Calculated properties

We ran r2SCAN meta-GGA on normal spinel magnesium orthostannate and found that its cell volume V is 630.0 Å³ and its number of atoms in the cell is 56.

We ran r2SCAN meta-GGA on Ba3Bi2Sn9 (Immm) and found that its cell volume V (Z = 2) is 919.2 Å³.

When Na3Fe5O9 (C2/c) is calculated with r2SCAN+U, the cell volume V (Z = 4) is 858.8 Å³ and the volume per atom is 12.63 Å³.

We ran HISS on La2Rh2AlSi (P4mm) and found that its cell volume V (6 atoms) is 132.3 Å³.

We ran DFT (PBE) on crednerite CuMnO2 (remark: not the ground state) and found that its cell volume V is 94.91 Å³, its number of formula units Z is 2 and its volume per atom is 11.86 Å³.

We ran HSE06 hybrid DFT on In4Mo (Im-3m) and found that its cell volume V (10 atoms) is 255.8 Å³ and its volume per atom is 25.58 Å³.

When 1T-hafnium diselenide is calculated with optB88-vdW, the cell volume V (Z = 1) is 76.90 Å³ and the volume per atom is 25.63 Å³.

We ran HSE06 hybrid DFT on D1a Ni4W and found that its cell volume V is 113.0 Å³, its number of formula units Z is 2 and its volume per atom is 11.30 Å³.